formula & symmetry & functional & remark & result \\
\hline
CdPb$_{3}$S$_{3}$Se & R3m, rhombohedral & PBEsol & - & unit cell volume (hexagonal axes) 593.4 Å³; number of atoms in the cell 24 \\
Ba2GdSbO6 & Fm-3m & r²SCAN & - & volume of the unit cell 612.8 Å³; number of atoms in the cell 40 \\
KBiO$_{2}$ & P6$_{3}$/mmc, hexagonal & SevenNet-l3i5 (machine-learned potential) & - & unit cell volume 170.2 Å³; number of formula units Z 2 \\
Ba$_{3}$Hf$_{2}$TiO$_{9}$ & P$\bar{3}$m1, trigonal & HSE06 & - & conventional cell volume 207.7 Å³; number of formula units Z 1 \\
ordered Sn$_{0.25}$Si$_{0.75}$ & P$\bar{4}$m2, tetragonal & PBE & - & unit-cell volume (4 atoms) 95.57 Å³ \\
CrAg3 & I4/mmm & r²SCAN & - & unit cell volume (Z = 2) 136.2 Å³ \\
LiSr$_{2}$La$_{3}$Al$_{2}$Ta$_{2}$O$_{15}$ & R$\bar{3}$c, rhombohedral & r²SCAN & - & conventional cell volume (hexagonal axes, 150 atoms) 1791 Å³ \\
inverse spinel NiFe$_{2}$O$_{4}$ & Imma, orthorhombic & PBE0 & - & volume of the unit cell 289.2 Å³; number of atoms in the cell 28 \\
Li$_{2}$Mn$_{3}$I$_{8}$ & R$\bar{3}$m, rhombohedral & r²SCAN+U+rVV10 & - & unit cell volume (hexagonal axes) 1315 Å³; number of atoms in the cell 39 \\
Sr$_{4}$Si$_{3}$O$_{10}$ & I4/mmm, tetragonal & rigid-ion Morse (force field) & - & unit cell volume 384.4 Å³; number of formula units Z 2 \\
KAlSiO$_{4}$ & I$\bar{4}$, tetragonal & PET-MAD-S 1.6 (machine-learned potential) & - & unit-cell volume 214.2 Å³; number of formula units Z 2 \\
Ra$_{2}$OBrF & P3m1, trigonal & r²SCAN+rVV10 & - & unit-cell volume (Z = 1) 142.2 Å³ \\
Zr$_{6}$Se$_{3}$S & Amm2, orthorhombic & PBEsol & - & volume of the unit cell 406.7 Å³; number of formula units Z 2 \\
2H-Ag & - & SCAN & - & cell volume V (2 atoms) 34.36 Å³; volume per atom 17.18 Å³ \\
BaBiSb & P2$_{1}$/m, monoclinic & r²SCAN+rVV10 & - & cell volume 217.7 Å³; number of formula units Z 2 \\
SrIrH7 & P212121 & r²SCAN+rVV10 & - & unit-cell volume 341.3 Å³; number of atoms in the cell 36 \\
delafossite AgInO$_{2}$ & - & r²SCAN & - & unit-cell volume (hexagonal axes) 177.0 Å³; number of atoms in the cell 12 \\
HfPdGe & P$\bar{6}$m2, hexagonal & SCAN+rVV10 & - & cell volume V (Z = 1) 48.84 Å³; volume per atom 16.28 Å³ \\
NiCo$_{2}$Al$_{2}$ & P3m1, trigonal & PBE & doubtful & unit cell volume 66.20 Å³; number of formula units Z 1; volume per atom 13.24 Å³ \\
Pd$_{2}$Al & I4/mcm, tetragonal & r²SCAN & - & unit cell volume 177.1 Å³; number of atoms in the cell 12; volume per atom 14.76 Å³ \\
YPt$_{2}$In & P2$_{1}$/m, monoclinic & PET-MAD-S 1.6 (machine-learned potential) & - & conventional cell volume (Z = 2) 161.8 Å³ \\
otavite (CdCO3) & R-3c & PBEsol & - & cell volume (hexagonal axes) 344.7 Å³; number of atoms in the cell 30 \\
TiP & R3m, rhombohedral & r²SCAN-L & - & cell volume V (hexagonal axes) 186.6 Å³; number of atoms in the cell 12 \\
PbGe$_{4}$SSe$_{4}$ & R3m, rhombohedral & PBEsol & - & unit cell volume (hexagonal axes, Z = 3) 676.4 Å³; volume per atom 22.55 Å³ \\